r²SCAN with HSE06 band edges run on BaPd2S4 (barium palladium sulfide) (space group P21/m, monoclinic), N_S defect, Wyck. 2e, frac. coords [0.03, 0.25, 0.79] finished: acceptor ionization energy (0/−) = 1.58 eV, (0/−) acceptor level below the conduction band = 0.20 eV